{"formula": "La₂CrO₆", "sg": "C2/c, No. 15", "xc": "r2SCAN", "volume of the unit cell (36 atoms) [Å³]": 513.0}